Computed values

PdAuTeO6 [C2/c] by DFT (r2SCAN) -> electric field gradient V_zz at Te -15.4 ×10²¹ V/m², asymmetry parameter of the electric field gradient at Te 0.41
K2LaBiO4 [P2/m] by DFT (r2SCAN) -> electric field gradient V_zz at La 17.8 ×10²¹ V/m², asymmetry parameter of the electric field gradient at La 0.15, absolute value of eQV_zz/h at the lanthanum nucleus 88.6 MHz, highest pure quadrupole resonance frequency of lanthanum 18.9 MHz, electric field gradient V_zz at Bi 7.41 ×10²¹ V/m², asymmetry parameter of the electric field gradient at Bi 0.59
KSrMoCl6 [P-31c] by r2SCAN+U+rVV10 -> electric field gradient V_zz at Cl 10.3 ×10²¹ V/m², asymmetry parameter of the electric field gradient at Cl 0.38, absolute value of eQV_zz/h at the chlorine nucleus 20.4 MHz, highest pure quadrupole resonance frequency of chlorine 10.4 MHz
Sr2Pd4Sn3Sb [P-4m2] by DFT (r2SCAN) -> electric field gradient V_zz at Sr -0.78 ×10²¹ V/m², asymmetry parameter of the electric field gradient at Sr 0.57, absolute value of eQV_zz/h at the strontium nucleus 5.72 MHz, highest pure quadrupole resonance frequency of strontium 0.928 MHz, electric field gradient V_zz at Sb -18.1 ×10²¹ V/m², asymmetry parameter of the electric field gradient at Sb 0.00
Ni5GaSe8 [F-43m] by DFT (r2SCAN) -> electric field gradient V_zz at Ga 0.00 ×10²¹ V/m²
SrMg2Zn2Si2 [R-3m] by DFT (r2SCAN) -> electric field gradient V_zz at Si -1.55 ×10²¹ V/m², asymmetry parameter of the electric field gradient at Si 0.00
ScNi3Cu2 [P6/mmm] by DFT (r2SCAN) -> electric field gradient V_zz at Sc 2.82 ×10²¹ V/m², asymmetry parameter of the electric field gradient at Sc 0.00, absolute value of eQV_zz/h at the scandium nucleus 15.0 MHz, highest pure quadrupole resonance frequency of scandium 3.22 MHz, electric field gradient V_zz at Ni 3.69 ×10²¹ V/m², asymmetry parameter of the electric field gradient at Ni 0.33
Ge2ON2 [Cc] by DFT (r2SCAN) -> electric field gradient V_zz at O 11.2 ×10²¹ V/m², asymmetry parameter of the electric field gradient at O 0.52, absolute value of eQV_zz/h at the oxygen nucleus 6.96 MHz, highest pure quadrupole resonance frequency of oxygen 1.99 MHz
K2PbF4 [Pbam] by DFT (r2SCAN) -> electric field gradient V_zz at K 1.51 ×10²¹ V/m², asymmetry parameter of the electric field gradient at K 0.51, absolute value of eQV_zz/h at the potassium nucleus 2.20 MHz, highest pure quadrupole resonance frequency of potassium 1.14 MHz, electric field gradient V_zz at Pb 15.5 ×10²¹ V/m², asymmetry parameter of the electric field gradient at Pb 0.55
Ti4C2AsTe [P-6m2] by DFT (r2SCAN) -> electric field gradient V_zz at C 0.22 ×10²¹ V/m², asymmetry parameter of the electric field gradient at C 0.00, electric field gradient V_zz at As -8.45 ×10²¹ V/m², asymmetry parameter of the electric field gradient at As 0.00, absolute value of eQV_zz/h at the arsenic nucleus 63.6 MHz, highest pure quadrupole resonance frequency of arsenic 31.8 MHz
C13H9N3O [Cc] by r2SCAN+rVV10 -> electric field gradient V_zz at O 14.2 ×10²¹ V/m², asymmetry parameter of the electric field gradient at O 0.47, absolute value of eQV_zz/h at the oxygen nucleus 8.77 MHz, highest pure quadrupole resonance frequency of oxygen 2.53 MHz
Ni3Rh3Cu [P63/m] by DFT (r2SCAN) -> electric field gradient V_zz at Cu -0.14 ×10²¹ V/m², asymmetry parameter of the electric field gradient at Cu 0.00, absolute value of eQV_zz/h at the copper nucleus 0.732 MHz, highest pure quadrupole resonance frequency of copper 0.366 MHz
Ce2S3F [Ibam] by DFT (r2SCAN) -> electric field gradient V_zz at F 4.71 ×10²¹ V/m², asymmetry parameter of the electric field gradient at F 0.11
BaCa2GeBr8 [P2/m] by r2SCAN+rVV10 -> electric field gradient V_zz at Ba 4.78 ×10²¹ V/m², asymmetry parameter of the electric field gradient at Ba 0.71, absolute value of eQV_zz/h at the barium nucleus 27.3 MHz, highest pure quadrupole resonance frequency of barium 14.7 MHz, electric field gradient V_zz at Ca 0.77 ×10²¹ V/m², asymmetry parameter of the electric field gradient at Ca 0.55
Na3Sc3PuS8 [R-3m] by DFT (r2SCAN) -> electric field gradient V_zz at Na -0.27 ×10²¹ V/m², asymmetry parameter of the electric field gradient at Na 0.37, absolute value of eQV_zz/h at the sodium nucleus 0.686 MHz, highest pure quadrupole resonance frequency of sodium 0.351 MHz, electric field gradient V_zz at Sc 0.72 ×10²¹ V/m², asymmetry parameter of the electric field gradient at Sc 0.04
Zr2SnP [R3m] by DFT (r2SCAN) -> electric field gradient V_zz at Sn -25.1 ×10²¹ V/m², asymmetry parameter of the electric field gradient at Sn 0.00, electric field gradient V_zz at P 0.34 ×10²¹ V/m², asymmetry parameter of the electric field gradient at P 0.00
LaW2B6 [Immm] by DFT (r2SCAN) -> electric field gradient V_zz at La 11.4 ×10²¹ V/m², asymmetry parameter of the electric field gradient at La 0.20, absolute value of eQV_zz/h at the lanthanum nucleus 56.7 MHz, highest pure quadrupole resonance frequency of lanthanum 12.1 MHz, electric field gradient V_zz at W 20.5 ×10²¹ V/m², asymmetry parameter of the electric field gradient at W 0.50
Sr2Rh3Pt [R-3m] by DFT (r2SCAN) -> electric field gradient V_zz at Sr -0.20 ×10²¹ V/m², asymmetry parameter of the electric field gradient at Sr 0.00, absolute value of eQV_zz/h at the strontium nucleus 1.44 MHz, highest pure quadrupole resonance frequency of strontium 0.240 MHz
NbCoPt2 [Pmmn] by DFT (r2SCAN) -> electric field gradient V_zz at Nb 3.44 ×10²¹ V/m², asymmetry parameter of the electric field gradient at Nb 0.54, absolute value of eQV_zz/h at the niobium nucleus 26.6 MHz, highest pure quadrupole resonance frequency of niobium 4.33 MHz, electric field gradient V_zz at Co 0.86 ×10²¹ V/m²
ordered Mg0.25Zn0.75S [I-42m] by DFT (r2SCAN) -> electric field gradient V_zz at Mg 0.008 ×10²¹ V/m², asymmetry parameter of the electric field gradient at Mg 0.00, absolute value of eQV_zz/h at the magnesium nucleus 0.040 MHz, highest pure quadrupole resonance frequency of magnesium 0.012 MHz, electric field gradient V_zz at S -4.16 ×10²¹ V/m², asymmetry parameter of the electric field gradient at S 0.11
Na2HBO2 [Cmcm] by DFT (r2SCAN) -> electric field gradient V_zz at O -6.29 ×10²¹ V/m², asymmetry parameter of the electric field gradient at O 0.32, absolute value of eQV_zz/h at the oxygen nucleus 3.89 MHz, highest pure quadrupole resonance frequency of oxygen 1.15 MHz
Sr2Pd2Al [Fdd2] by DFT (r2SCAN) -> electric field gradient V_zz at Sr -7.07 ×10²¹ V/m², asymmetry parameter of the electric field gradient at Sr 0.81, absolute value of eQV_zz/h at the strontium nucleus 52.1 MHz, highest pure quadrupole resonance frequency of strontium 8.21 MHz, electric field gradient V_zz at Al -1.89 ×10²¹ V/m², asymmetry parameter of the electric field gradient at Al 0.50
NdOs4As12 [Im-3] by DFT (r2SCAN) -> electric field gradient V_zz at Nd 0.00 ×10²¹ V/m², electric field gradient V_zz at As -14.9 ×10²¹ V/m², asymmetry parameter of the electric field gradient at As 0.48, absolute value of eQV_zz/h at the arsenic nucleus 112 MHz, highest pure quadrupole resonance frequency of arsenic 58.0 MHz
Ru2WAl [P4/mmm] by DFT (r2SCAN) -> electric field gradient V_zz at Al -0.49 ×10²¹ V/m², asymmetry parameter of the electric field gradient at Al 0.00, absolute value of eQV_zz/h at the aluminum nucleus 1.72 MHz, highest pure quadrupole resonance frequency of aluminum 0.516 MHz